At the r2SCAN level, the (100) face of calcium peroxide (CaO2) (space group Pa-3) shows a surface formation energy of 0.73 J m⁻².
At the r2SCAN+rVV10 level, the (001) face of Ba5Sb4 (space group Cmce) (top layer 2 Ba, then Sb) shows a surface formation energy of 0.53 J m⁻².
At the r2SCAN level, the (20-1) face of niobium dioxide (NbO2) (space group C2/m) (top layer NbO, then O) shows a surface formation energy of 1.33 J m⁻².
According to r2SCAN, the (100) face of Na4GaAl2Si3O12Cl (space group Cc) has a surface formation energy of 1.16 J m⁻².